Calculated properties

According to DFT (r2SCAN), BeC$_{4}$K$_{2}$O$_{8}$ [Pnma] (at 300 K) has a lattice thermal conductivity of 0.94 W/(m K), an isotopically pure lattice thermal conductivity of 0.95 W/(m K), a lattice thermal conductivity in 100 nm grains of 0.87 W/(m K), a lattice thermal diffusivity of 0.49 mm²/s and an isochoric heat capacity of 1.91 MJ/(m³ K).
At the DFT (r2SCAN) level, beta-Li$_{3}$O$_{4}$Ta [C2/c] (at 300 K) shows a lattice thermal conductivity of 3.0 W/(m K), an isotopically pure lattice thermal conductivity of 3.0 W/(m K), a lattice thermal conductivity in 100 nm grains of 2.3 W/(m K), a lattice thermal diffusivity of 0.88 mm²/s, an isochoric heat capacity of 3.35 MJ/(m³ K) and a heat capacity weighted anharmonic linewidth percent of frequency of 4.3.
According to r2SCAN+rVV10, Cs$_{2}$Ge$_{2}$S$_{5}$ [C2/c] (at 300 K) has a lattice thermal conductivity (a) of 0.41 W/(m K), a lattice thermal conductivity (b) of 0.35 W/(m K) and a lattice thermal conductivity (c) of 0.40 W/(m K).
At the DFT (r2SCAN) level, B$_{4}$DyMo [Pbam] (at 300 K) shows a lattice thermal conductivity of 32 W/(m K), an isotopically pure lattice thermal conductivity of 35 W/(m K), a lattice thermal conductivity in 100 nm grains of 10 W/(m K), a lattice thermal diffusivity of 12 mm²/s, an isochoric heat capacity of 2.57 MJ/(m³ K) and a heat capacity weighted anharmonic linewidth percent of frequency of 0.38.
At the DFT (r2SCAN) level, K2CdP2O7 [C2/c] (at 300 K) shows a lattice thermal conductivity (c) of 1.4 W/(m K).
At the r2SCAN+rVV10 level, Sc3AsTe3 [P21/m] (at 600 K) shows a lattice thermal conductivity (a) of 1.7 W/(m K), a lattice thermal conductivity (b) of 3.2 W/(m K) and a lattice thermal conductivity (c) of 1.7 W/(m K).
According to r2SCAN+U, MgMn$_{2}$O$_{4}$ [Imma] (at 300 K) has a lattice thermal conductivity (a) of 21 W/(m K), a lattice thermal conductivity (b) of 16 W/(m K) and a lattice thermal conductivity (c) of 17 W/(m K).
At the r2SCAN+rVV10 level, Cd$_{3}$SeTe$_{2}$ [Cc] (at 300 K) shows a lattice thermal conductivity (a) of 3.6 W/(m K), a lattice thermal conductivity (b) of 3.1 W/(m K) and a lattice thermal conductivity (c) of 3.6 W/(m K).
At the r2SCAN+rVV10 level, Br$_{6}$CaRb$_{4}$ [R$\bar{3}$c] (at 300 K) shows a lattice thermal conductivity of 0.38 W/(m K), an isotopically pure lattice thermal conductivity of 0.38 W/(m K), a lattice thermal conductivity in 100 nm grains of 0.35 W/(m K), a lattice thermal diffusivity of 0.34 mm²/s, an isochoric heat capacity of 1.11 MJ/(m³ K) and a heat capacity weighted anharmonic linewidth percent of frequency of 5.4.
At the r2SCAN+rVV10 level, GaAlS3 [Cmc21] (at 300 K) shows a lattice thermal conductivity of 8.6 W/(m K), an isotopically pure lattice thermal conductivity of 8.7 W/(m K), a lattice thermal conductivity in 100 nm grains of 5.1 W/(m K), a lattice thermal diffusivity of 4.7 mm²/s, an isochoric heat capacity of 1.84 MJ/(m³ K) and a heat capacity weighted anharmonic linewidth percent of frequency of 1.7.
At the DFT (r2SCAN) level, MgIn2S4 [Fd-3m] (at 300 K) shows a lattice thermal conductivity of 6.7 W/(m K), an isotopically pure lattice thermal conductivity of 6.7 W/(m K), a lattice thermal conductivity in 100 nm grains of 3.1 W/(m K), a lattice thermal diffusivity of 4.0 mm²/s, an isochoric heat capacity of 1.68 MJ/(m³ K) and a heat capacity weighted anharmonic linewidth percent of frequency of 2.1.
At the r2SCAN+rVV10 level, CaO$_{2}$Tl$_{2}$ [R$\bar{3}$m] (at 300 K) shows a lattice thermal conductivity (a) of 5.5 W/(m K), a lattice thermal conductivity (b) of 5.5 W/(m K) and a lattice thermal conductivity (c) of 0.98 W/(m K).
At the r2SCAN+rVV10 level, ZnSnSbAs [R3m] (at 600 K) shows a lattice thermal conductivity (a) of 5.8 W/(m K), a lattice thermal conductivity (b) of 5.8 W/(m K) and a lattice thermal conductivity (c) of 2.8 W/(m K).
According to DFT (r2SCAN), CuMn$_{3}$S$_{8}$Sn$_{2}$ [R3m] (at 300 K) (remark: metallic, and in good metals electrons carry most of the heat; the lattice part leaves out scattering by electrons, so may be too high) has a lattice thermal conductivity of 3.4 W/(m K), an isotopically pure lattice thermal conductivity of 3.4 W/(m K), a lattice thermal conductivity in 100 nm grains of 2.1 W/(m K), a lattice thermal diffusivity of 1.8 mm²/s, an isochoric heat capacity of 1.90 MJ/(m³ K) and a heat capacity weighted anharmonic linewidth percent of frequency of 2.7.
According to r2SCAN+rVV10, AgCuZnSnSe4 [I-4] (at 300 K) has a lattice thermal conductivity (a) of 1.9 W/(m K), a lattice thermal conductivity (b) of 1.9 W/(m K) and a lattice thermal conductivity (c) of 1.9 W/(m K).
At the DFT (r2SCAN) level, O$_{2}$TeY$_{2}$ [Fddd] (at 300 K) shows a lattice thermal conductivity (a) of 5.5 W/(m K), a lattice thermal conductivity (b) of 4.0 W/(m K) and a lattice thermal conductivity (c) of 5.2 W/(m K).
At the DFT (r2SCAN) level, F$_{7}$SnY [P2$_{1}$/c] (at 600 K) shows a lattice thermal conductivity of 1.5 W/(m K), an isotopically pure lattice thermal conductivity of 1.5 W/(m K), a lattice thermal conductivity in 100 nm grains of 1.4 W/(m K), a lattice thermal diffusivity of 0.55 mm²/s, an isochoric heat capacity of 2.71 MJ/(m³ K) and a heat capacity weighted anharmonic linewidth percent of frequency of 6.9.
At the r2SCAN+U level, Rb2NaMnO4 [P21/m] (at 300 K) shows a lattice thermal conductivity of 0.74 W/(m K), an isotopically pure lattice thermal conductivity of 0.74 W/(m K), a lattice thermal conductivity in 100 nm grains of 0.68 W/(m K), a lattice thermal diffusivity of 0.37 mm²/s, an isochoric heat capacity of 1.98 MJ/(m³ K) and a heat capacity weighted anharmonic linewidth percent of frequency of 7.8.
At the DFT (r2SCAN) level, CdMg$_{4}$S$_{5}$ [I$\bar{4}$m2] (at 300 K) shows a lattice thermal conductivity (a) of 15 W/(m K), a lattice thermal conductivity (b) of 15 W/(m K) and a lattice thermal conductivity (c) of 6.0 W/(m K).
At the r2SCAN+rVV10 level, I2O5 [P21/c] (at 300 K) shows a lattice thermal conductivity of 1.4 W/(m K), an isotopically pure lattice thermal conductivity of 1.4 W/(m K), a lattice thermal conductivity in 100 nm grains of 1.3 W/(m K), a lattice thermal diffusivity of 0.66 mm²/s, an isochoric heat capacity of 2.16 MJ/(m³ K) and a heat capacity weighted anharmonic linewidth percent of frequency of 4.0.
According to DFT (r2SCAN), LiTaO2 [P63/mmc] (at 600 K) has a lattice thermal conductivity (a) of 15 W/(m K), a lattice thermal conductivity (b) of 15 W/(m K) and a lattice thermal conductivity (c) of 3.3 W/(m K).
According to DFT (r2SCAN), apatite-type FGdNaO$_{12}$P$_{3}$Sr$_{3}$ (at 300 K) has a lattice thermal conductivity (a) of 1.3 W/(m K), a lattice thermal conductivity (b) of 1.3 W/(m K) and a lattice thermal conductivity (c) of 1.5 W/(m K).
According to r2SCAN+rVV10, MoSe$_{4}$W [P$\bar{3}$m1] (at 300 K) has a lattice thermal conductivity (a) of 52 W/(m K), a lattice thermal conductivity (b) of 52 W/(m K) and a lattice thermal conductivity (c) of 1.4 W/(m K).
According to DFT (r2SCAN), B$_{6}$Ga$_{4}$O$_{15}$ [R3] (at 300 K) has a lattice thermal conductivity of 7.3 W/(m K), an isotopically pure lattice thermal conductivity of 7.4 W/(m K), a lattice thermal conductivity in 100 nm grains of 4.3 W/(m K), a lattice thermal diffusivity of 3.2 mm²/s, an isochoric heat capacity of 2.28 MJ/(m³ K) and a heat capacity weighted anharmonic linewidth percent of frequency of 1.4.